Compound & Space group & Theory & Remark & Result \\
\hline
intermetallic RaAg₂Au₄ & Pnnm & PET-MAD, harmonic, on a structure that the potential relaxed and DFT didn't & - & first phononic band gap edge ratio from a machine-learned interatomic potential (upper/lower, 1 when there is no gap) 1; vibrational zero-point energy calculated with a machine learning force field 14.4 meV per atom; harmonic lattice entropy at 298 K from ML force field phonons 371.0 J/(mol K) \\
intermetallic La₂Ni₃InSn₄ & P-4m2 & DFT-r2SCAN & - & hull distance 62 meV per atom; cohesive energy of the solid 4.27 eV per atom; N(E_F) 0.43 per eV per atom; Sommerfeld parameter γ from the bare DOS at E_F 10.1 mJ/(mol K²); calculated density 7.95 g/cc; formation energy with SOC -0.541 eV per atom \\
zirconium titanium carbide Zr₂Ti₂C₃ & C2/m & PBEsol+DMFT at 600 K with a fixed double counting & - & percentage of magnetic-ion-derived states at the poorer edge of the DMFT gap E_g, reported as 0 if E_g is zero or set by a wide band 0.00 %; electronic heat capacity coefficient by DMFT 7.42 mJ/(mol K²) \\
Cu1 Ga3 P2 Se2 & P-4m2 & DFT-r2SCAN & - & vibrational entropy at 50 K 26.4 J/(mol K); vibrational entropy at 100 K 80.8 J/(mol K); vibrational entropy at 200 K 176.8 J/(mol K); vibrational entropy at 298 K 246.4 J/(mol K); vibrational entropy at 600 K 378.4 J/(mol K); vibrational entropy at 1000 K 479.2 J/(mol K) \\
intermetallic Sr₅Cu₂Zn₅ & C2/m & DFT-r2SCAN & - & hull distance 58 meV per atom; cohesive energy of the solid 2.14 eV per atom; N(E_F) 0.59 per eV per atom; Sommerfeld parameter γ from the bare DOS at E_F 16.7 mJ/(mol K²); calculated density 4.51 g/cc \\
Ba2Zr7O16 & R-3 & DFT-r2SCAN & - & mean atomic volume V_at (T = 300 K) 13.32 Å³/atom; density at 300 K 5.83 g/cc; B_static 186 GPa; B(0 K) 182 GPa; B(300 K) 179 GPa; heat capacity C_p at 300 K 497 J/(mol K) \\
zirconium chromium selenide ZrCr₂Se & Cmcm & PBEsol+DMFT & not the ground state & coefficient of the T-linear term in the electronic heat capacity 5.732 mJ/(mol K²) \\
zirconium titanium tantalum nitride ZrTi₂TaN₄ & P2/m & DFT-r2SCAN & - & hull distance 110 meV per atom; cohesive energy of the solid 6.96 eV per atom; N(E_F) 0.41 per eV per atom; Sommerfeld parameter γ from the bare DOS at E_F 7.68 mJ/(mol K²); calculated density 8.45 g/cc; formation energy with SOC -1.687 eV per atom \\